Ni4AgZn4Al (P4/m, no. 83) / r2SCAN+rVV10 / crystallographic density D_x: 8.57 g/cm³ / ΔE vs. competing phases: 31 meV/atom / cohesive energy: 3.60 eV/atom / Fermi-level density of states: 0.43 per eV per atom
Zn0.49Si0.3In0.21O1.41 glass / r2SCAN+rVV10 (remark: a learned potential made the glass) / mass density ρ_m: 4.85 g/cm³
Y5Ti3N8 (R-3m, no. 166) / r2SCAN / crystallographic density D_x: 5.84 g/cm³ / ΔE vs. competing phases: 144 meV/atom / cohesive energy: 6.37 eV/atom / Fermi-level density of states: 0.29 per eV per atom
Sr2CuTeO6 (I4/m, no. 87) / r2SCAN+U / crystallographic density D_x: 6.11 g/cm³ / ΔE vs. competing phases: -12 meV/atom
Cu2SiS2Se (Imm2, no. 44) / r2SCAN / crystallographic density D_x: 4.455 g/cm³ / mean distance to the closest neighbouring atom: 2.207 Å / length of lattice vector a: 3.745 Å / lattice parameter b: 11.05 Å / cell length c: 5.370 Å / ⟨d_NN⟩ (Si site, 4-fold coordination): 2.246 Å
InGaZnOx glass (In:Ga:Zn = 47:37:16) / r2SCAN+rVV10 (remark: a learned potential made the glass) / dens.: 6.103 g/cm³ / Young modulus: 100.920 GPa / average cation coordination number: 4.992 / mean bond length: 2.047 Å / per-atom formation energy: -1.823 eV/atom
Al0.53Y0.39Si0.08O1.54 glass / r2SCAN+rVV10 (remark: a learned potential made the glass) / dens.: 3.961 g/cm³ / Young modulus: 118.197 GPa / average cation coordination number: 5.285 / mean bond length: 2.041 Å / per-atom formation energy: -3.457 eV/atom
amorphous Fe77P16C7 / r2SCAN (remark: a learned potential made the glass) / dens.: 7.112 g/cm³ / mean coordination: 11.93 / mean bond length: 2.532 Å / per-atom formation energy: -0.011 eV/atom
LiScSe2 (Fd-3m, no. 227) / r2SCAN+rVV10 / crystallographic density D_x: 4.30 g/cm³ / ΔE vs. competing phases: -69 meV/atom / cohesive energy: 4.65 eV/atom
Mn2CuGa (P4/mmm, no. 123) / r2SCAN / crystallographic density D_x: 7.37 g/cm³ / Fermi-level density of states: 0.408 per eV per atom
CdZn7Se8 (F-43m, no. 216) / r2SCAN / crystallographic density D_x: 5.32 g/cm³ / ΔE vs. competing phases: 12 meV/atom / cohesive energy: 2.80 eV/atom
LaTaSi3 (P63/mmc) / r2SCAN / crystallographic density D_x: 6.92 g/cm³ / ΔE vs. competing phases: 15 meV/atom / cohesive energy: 5.82 eV/atom / Fermi-level density of states: 0.48 per eV per atom
K4Ag6BaF24 (P1, no. 1) / r2SCAN / crystallographic density D_x: 3.87 g/cm³ / ΔE vs. competing phases: 39 meV/atom / cohesive energy: 3.16 eV/atom
Ir2O5 (C2/c, no. 15) / r2SCAN+rVV10 / crystallographic density D_x: 10.53 g/cm³ / cohesive energy: 5.00 eV/atom / Fermi-level density of states: 0.392 per eV per atom
VZn (P2_1/m, no. 11) / PBEsol / crystallographic density D_x: 7.357 g/cm³ / mean distance to the closest neighbouring atom: 2.533 Å / length of lattice vector a: 2.579 Å / lattice parameter b: 4.243 Å / cell length c: 4.804 Å / conventional-cell β: 92.81 °
Ca2SrSn2O7 (I4/mmm) / r2SCAN / crystallographic density D_x: 5.274 g/cm³ / mean distance to the closest neighbouring atom: 2.117 Å / length of lattice vector a: 4.038 Å / ⟨d_NN⟩ (Sn site, 6-fold coordination): 2.024 Å
PbAu2O5 (Pmn21) / r2SCAN+rVV10 / crystallographic density D_x: 10.59 g/cm³ / ΔE vs. competing phases: 55 meV/atom / cohesive energy: 3.62 eV/atom
10H-ZnS / r2SCAN / crystallographic density D_x: 4.13 g/cm³ / ΔE vs. competing phases: -599 meV/atom / cohesive energy: 3.19 eV/atom [measured: ZnS (hexagonal, P63mc): density 4.09 g/cm³; ZnS (phase not stated): cohesive energy 615.51 kJ/mol (atomisation enthalpy at 298 K)]
LaV2Cu2 (Pmmm) / r2SCAN / crystallographic density D_x: 6.63 g/cm³ / ΔE vs. competing phases: 108 meV/atom / cohesive energy: 4.22 eV/atom / Fermi-level density of states: 0.76 per eV per atom
amorphous Si69Y31 oxynitride with 29% N / a learned potential / dens.: 3.493 g/cm³ / total atomic number density: 76.513 atoms/nm³ / average cation coordination number: 4.764
Zn3In2S6 (R3, no. 146) / r2SCAN+rVV10 / crystallographic density D_x: 4.23 g/cm³ / ΔE vs. competing phases: 41 meV/atom / cohesive energy: 3.47 eV/atom [measured: Zn3In2S6 (hexagonal): density 4.31 g/cm³ (calculated from lattice parameters)]
L12 Ni3Ge (Pm-3m) / PBEsol / crystallographic density D_x: 9.43 g/cm³ / ΔE vs. competing phases: -50 meV/atom / Fermi-level density of states: 0.51 per eV per atom
amorphous In60Zn33Al7 oxide / r2SCAN+rVV10 (remark: a learned potential made the glass) / dens.: 6.241 g/cm³ / Young modulus: 100.682 GPa / average cation coordination number: 5.028 / mean bond length: 2.085 Å / per-atom formation energy: -1.803 eV/atom
Sc4Si3 (C2/c, no. 15) / r2SCAN / crystallographic density D_x: 3.28 g/cm³ / ΔE vs. competing phases: 34 meV/atom / cohesive energy: 5.10 eV/atom / Fermi-level density of states: 0.80 per eV per atom
GdIr2Ga2 (P4/nmm, no. 129) / r2SCAN / crystallographic density D_x: 12.50 g/cm³ / ΔE vs. competing phases: 1 meV/atom / cohesive energy: 5.58 eV/atom / Fermi-level density of states: 0.43 per eV per atom
Ca2LaSbO6 (Pc, no. 7), treated as non-magnetic / r2SCAN / crystallographic density D_x: 5.31 g/cm³ / cohesive energy: 5.69 eV/atom
MnRhAs (Pnma, no. 62) / r2SCAN / crystallographic density D_x: 8.55 g/cm³
Ga0.65Al0.29Sn0.06O1.53 glass / r2SCAN+rVV10 (remark: a learned potential made the glass) / dens.: 4.876 g/cm³ / Young modulus: 120.414 GPa / average cation coordination number: 4.729 / mean bond length: 1.889 Å / per-atom formation energy: -2.333 eV/atom
RuPd3GeSi3 (R3, no. 146) / PBEsol / crystallographic density D_x: 8.693 g/cm³ / mean distance to the closest neighbouring atom: 2.508 Å / length of lattice vector a: 6.777 Å / cell length c: 8.317 Å / ⟨d_NN⟩ (Pd site, 13-fold coordination): 2.748 Å
MnGaSn (I4/mmm, no. 139), ferromagnetic (100) planes stacked antiferromagnetically / PBEsol / crystallographic density D_x: 7.718 g/cm³ / mean distance to the closest neighbouring atom: 2.641 Å
Al0.51Sr0.29Si0.2O1.46 glass / a learned potential / dens.: 3.275 g/cm³ / total atomic number density: 71.152 atoms/nm³ / average cation coordination number: 4.963
AgCu2TeO6 (C2/c, no. 15) / r2SCAN / crystallographic density D_x: 5.60 g/cm³